First-principles data

DFT (r2SCAN) run on NdFe4Al8 (I4/mmm) (remark: 4f moments left out; the magnetic order is undecided) finished: magnetic moment per formula unit = 7.38 μB
revPBE+D3 run on hexagonal Pd2Ge (P-62m) finished: magnetic moment per formula unit = 0.00 μB
r2SCAN+U run on ScZrMoO6 (P4_2nm) finished: magnetic moment per formula unit = 0.00 μB
DFT (r2SCAN) run on Ti5Co6In (P-3m1) finished: magnetic moment per formula unit = 4.98 μB